DFT results

r2SCAN+U gives CaFeF5 (P21/c) a vibrational entropy (50 K) of 14.0 J/(mol K), a vibrational entropy (100 K) of 49.0 J/(mol K), a vibrational entropy (200 K) of 119.7 J/(mol K), a vibrational entropy (298 K) of 175.0 J/(mol K), a vibrational entropy (600 K) of 285.6 J/(mol K) and a vibrational entropy (1000 K) of 372.4 J/(mol K).

Experiment gives FeF3 (trigonal, R-3c) a standard entropy of 98 J/(mol K). r2SCAN+U predicts that HTB-FeF3 has a vibrational entropy (50 K) of 6.4 J/(mol K), a vibrational entropy (100 K) of 24.0 J/(mol K), a vibrational entropy (200 K) of 61.6 J/(mol K), a vibrational entropy (298 K) of 92.0 J/(mol K), a vibrational entropy (600 K) of 154.8 J/(mol K) and a vibrational entropy (1000 K) of 204.4 J/(mol K).

r2SCAN+rVV10 predicts that La2OSe2 (Pnma) has a vibrational entropy (50 K) of 22.5 J/(mol K), a vibrational entropy (100 K) of 65.5 J/(mol K), a vibrational entropy (200 K) of 132.0 J/(mol K), a vibrational entropy (298 K) of 177.0 J/(mol K), a vibrational entropy (600 K) of 261.0 J/(mol K) and a vibrational entropy (1000 K) of 324.0 J/(mol K).

r2SCAN+rVV10 gives CdHgS2 (P3m1) a vibrational entropy (50 K) of 38.8 J/(mol K), a vibrational entropy (100 K) of 73.6 J/(mol K), a vibrational entropy (200 K) of 126.4 J/(mol K), a vibrational entropy (298 K) of 162.4 J/(mol K), a vibrational entropy (600 K) of 229.6 J/(mol K) and a vibrational entropy (1000 K) of 280.0 J/(mol K).

DFT (r2SCAN) gives CdNaPO4 (Pnma) a vibrational entropy (50 K) of 10.5 J/(mol K), a vibrational entropy (100 K) of 39.2 J/(mol K), a vibrational entropy (200 K) of 95.2 J/(mol K), a vibrational entropy (298 K) of 140.0 J/(mol K), a vibrational entropy (600 K) of 239.4 J/(mol K) and a vibrational entropy (1000 K) of 322.0 J/(mol K).

r2SCAN+U gives orthorhombic CrTbO3 a vibrational entropy (50 K) of 5.5 J/(mol K), a vibrational entropy (100 K) of 21.0 J/(mol K), a vibrational entropy (200 K) of 58.0 J/(mol K), a vibrational entropy (298 K) of 91.5 J/(mol K), a vibrational entropy (600 K) of 166.5 J/(mol K) and a vibrational entropy (1000 K) of 227.0 J/(mol K).

DFT (r2SCAN) gives MgMnVS4 (Imm2) a vibrational entropy (50 K) of 11.9 J/(mol K), a vibrational entropy (100 K) of 49.0 J/(mol K), a vibrational entropy (200 K) of 126.7 J/(mol K), a vibrational entropy (298 K) of 186.2 J/(mol K), a vibrational entropy (600 K) of 301.0 J/(mol K) and a vibrational entropy (1000 K) of 389.2 J/(mol K).

r2SCAN+rVV10 predicts that Pd3As2S8 (P-3m1) has a vibrational entropy (50 K) of 52 J/(mol K), a vibrational entropy (100 K) of 134 J/(mol K), a vibrational entropy (200 K) of 280 J/(mol K), a vibrational entropy (298 K) of 387 J/(mol K), a vibrational entropy (600 K) of 599 J/(mol K) and a vibrational entropy (1000 K) of 762 J/(mol K).

r2SCAN+rVV10 predicts that InBi3S6 (R3m) has a vibrational entropy (50 K) of 61 J/(mol K), a vibrational entropy (100 K) of 149 J/(mol K), a vibrational entropy (200 K) of 284 J/(mol K), a vibrational entropy (298 K) of 375 J/(mol K), a vibrational entropy (600 K) of 544 J/(mol K) and a vibrational entropy (1000 K) of 671 J/(mol K).

DFT (r2SCAN) predicts that Ag2La (Imma) has a vibrational entropy (50 K) of 29.4 J/(mol K), a vibrational entropy (100 K) of 68.1 J/(mol K), a vibrational entropy (200 K) of 116.1 J/(mol K), a vibrational entropy (298 K) of 145.2 J/(mol K), a vibrational entropy (600 K) of 196.8 J/(mol K) and a vibrational entropy (1000 K) of 234.9 J/(mol K).

DFT (r2SCAN) gives InRhLi2 (F-43m) a vibrational entropy (50 K) of 13.2 J/(mol K), a vibrational entropy (100 K) of 38.0 J/(mol K), a vibrational entropy (200 K) of 82.8 J/(mol K), a vibrational entropy (298 K) of 116.4 J/(mol K), a vibrational entropy (600 K) of 182.0 J/(mol K) and a vibrational entropy (1000 K) of 232.0 J/(mol K).

DFT (r2SCAN) predicts that CeSrN2 (R-3m) has a vibrational entropy (50 K) of 8.0 J/(mol K), a vibrational entropy (100 K) of 31.6 J/(mol K), a vibrational entropy (200 K) of 76.8 J/(mol K), a vibrational entropy (298 K) of 110.4 J/(mol K), a vibrational entropy (600 K) of 175.6 J/(mol K) and a vibrational entropy (1000 K) of 225.6 J/(mol K).

DFT (r2SCAN) gives Al4CaSrO8 (Imm2) a vibrational entropy (50 K) of 15 J/(mol K), a vibrational entropy (100 K) of 60 J/(mol K), a vibrational entropy (200 K) of 155 J/(mol K), a vibrational entropy (298 K) of 241 J/(mol K), a vibrational entropy (600 K) of 437 J/(mol K) and a vibrational entropy (1000 K) of 602 J/(mol K).

DFT (r2SCAN) gives NbTi7N8 (Fm-3m) a vibrational entropy (50 K) of 5 J/(mol K), a vibrational entropy (100 K) of 45 J/(mol K), a vibrational entropy (200 K) of 157 J/(mol K), a vibrational entropy (298 K) of 262 J/(mol K), a vibrational entropy (600 K) of 499 J/(mol K) and a vibrational entropy (1000 K) of 693 J/(mol K).

r2SCAN+U gives pyroxene MnSrGe2O6 a vibrational entropy (50 K) of 13 J/(mol K), a vibrational entropy (100 K) of 52 J/(mol K), a vibrational entropy (200 K) of 136 J/(mol K), a vibrational entropy (298 K) of 205 J/(mol K), a vibrational entropy (600 K) of 353 J/(mol K) and a vibrational entropy (1000 K) of 474 J/(mol K).

r2SCAN+U predicts that Y2MoO5 (Pnma) has a vibrational entropy (50 K) of 4.8 J/(mol K), a vibrational entropy (100 K) of 27.2 J/(mol K), a vibrational entropy (200 K) of 87.2 J/(mol K), a vibrational entropy (298 K) of 142.4 J/(mol K), a vibrational entropy (600 K) of 264.0 J/(mol K) and a vibrational entropy (1000 K) of 361.6 J/(mol K).

DFT (r2SCAN) predicts that USr3O6 (P21/c) has a vibrational entropy (50 K) of 26 J/(mol K), a vibrational entropy (100 K) of 80 J/(mol K), a vibrational entropy (200 K) of 182 J/(mol K), a vibrational entropy (298 K) of 261 J/(mol K), a vibrational entropy (600 K) of 419 J/(mol K) and a vibrational entropy (1000 K) of 543 J/(mol K).

r2SCAN+U predicts that Mg3MnO8B2 (C2/m) has a vibrational entropy (50 K) of 3 J/(mol K), a vibrational entropy (100 K) of 24 J/(mol K), a vibrational entropy (200 K) of 97 J/(mol K), a vibrational entropy (298 K) of 174 J/(mol K), a vibrational entropy (600 K) of 360 J/(mol K) and a vibrational entropy (1000 K) of 521 J/(mol K).

r2SCAN+rVV10 gives NO3Br (P212121) a vibrational entropy (50 K) of 19.5 J/(mol K), a vibrational entropy (100 K) of 46.5 J/(mol K), a vibrational entropy (200 K) of 87.5 J/(mol K), a vibrational entropy (298 K) of 118.0 J/(mol K), a vibrational entropy (600 K) of 184.0 J/(mol K) and a vibrational entropy (1000 K) of 241.0 J/(mol K).

r2SCAN+rVV10 gives Al2BiSe4 (P4/nnc) a vibrational entropy (50 K) of 37.8 J/(mol K), a vibrational entropy (100 K) of 96.6 J/(mol K), a vibrational entropy (200 K) of 185.5 J/(mol K), a vibrational entropy (298 K) of 247.1 J/(mol K), a vibrational entropy (600 K) of 364.0 J/(mol K) and a vibrational entropy (1000 K) of 452.2 J/(mol K).

r2SCAN+rVV10 predicts that CaH4P2O4 (C2/c) has a vibrational entropy (50 K) of 21 J/(mol K), a vibrational entropy (100 K) of 59 J/(mol K), a vibrational entropy (200 K) of 128 J/(mol K), a vibrational entropy (298 K) of 180 J/(mol K), a vibrational entropy (600 K) of 301 J/(mol K) and a vibrational entropy (1000 K) of 414 J/(mol K).

r2SCAN+rVV10 predicts that PtGe2Te2S2 (C2/m) has a vibrational entropy (50 K) of 28.0 J/(mol K), a vibrational entropy (100 K) of 84.7 J/(mol K), a vibrational entropy (200 K) of 177.1 J/(mol K), a vibrational entropy (298 K) of 240.8 J/(mol K), a vibrational entropy (600 K) of 358.4 J/(mol K) and a vibrational entropy (1000 K) of 446.6 J/(mol K).

DFT (r2SCAN) gives CaRu2As2 (I4/mmm) a vibrational entropy (50 K) of 13.0 J/(mol K), a vibrational entropy (100 K) of 47.5 J/(mol K), a vibrational entropy (200 K) of 111.5 J/(mol K), a vibrational entropy (298 K) of 156.0 J/(mol K), a vibrational entropy (600 K) of 240.0 J/(mol K) and a vibrational entropy (1000 K) of 303.0 J/(mol K).

DFT (r2SCAN) predicts that SnGeO3 (C2/c) has a vibrational entropy (50 K) of 11.0 J/(mol K), a vibrational entropy (100 K) of 36.0 J/(mol K), a vibrational entropy (200 K) of 82.5 J/(mol K), a vibrational entropy (298 K) of 118.5 J/(mol K), a vibrational entropy (600 K) of 193.5 J/(mol K) and a vibrational entropy (1000 K) of 254.5 J/(mol K).